crystal & symmetry & system & theory & remark & result \\
\hline
RbAuGeS$_{3}$ & C2/m, monoclinic & - & r2SCAN+rVV10 & - & absolute value of eQV_zz/h at the germanium nucleus 33.2 MHz; highest Ge NQR frequency 5.08 MHz \\
FeRh4ZnAl2 & P4/mmm & - & DFT (r2SCAN) & - & ρλ along the worst axis 25.7 ×10⁻¹⁶ Ω m²; spin polarisation of the current 45 % \\
CmS & Fm-3m, cubic & - & hybrid DFT (HSE06) & - & calculated VBM–CBM gap 0.00 eV \\
Ti$_{2}$In & Cmcm, orthorhombic & - & rev-vdW-DF2 & doubtful: it includes the strain energy of another functional's geometry & E$_{f}$ -0.15 eV atom⁻¹ \\
SrGeSe2 & Pmc21 & - & strained cells' levels (r2SCAN, without spin-orbit coupling) & - & electron deformation potential 2.1 eV \\
Li15Pd4 & I-43d & dilute Au solute & DFT (r2SCAN) & it replaces Pd & ΔH$_{sol}$ at saturation 0.03 eV; ΔV 3.2 Å³ per solute atom \\
MoO3 & Pna21 & interstitial O, in the growth that favours it most & r2SCAN with HSE06 band edges & - & defect formation energy ΔH$_{D}$,q (q = +2, E$_{F}$ = E$_{V}$) 0.05 eV; defect formation energy ΔH$_{D}$,q (q = +1, E$_{F}$ = E$_{V}$) 1.03 eV; defect formation energy ΔH$_{D}$,q (q = 0, E$_{F}$ = E$_{V}$) 2.91 eV; defect formation energy ΔH$_{D}$,q (q = -1, E$_{F}$ = E$_{V}$) 5.95 eV; defect formation energy ΔH$_{D}$,q (q = -2, E$_{F}$ = E$_{V}$) 7.50 eV \\
laurionite (Pb(OH)Cl) & - & - & r2SCAN shifted to the HSE06 gap with spin–orbit coupling & - & E$_{onset}$ (direct absorption, α = 1/μm) 4.15 eV; calculated blueshift of the absorption onset from the bandgap 0.04 eV; E$_{onset}$ (direct absorption, α = 10/μm) 4.54 eV; coefficient of direct absorption for 589 nm light 0.00 per μm; theoretical maximum power conversion efficiency of a 0.5 μm thick solar cell from direct absorption 0.0 % \\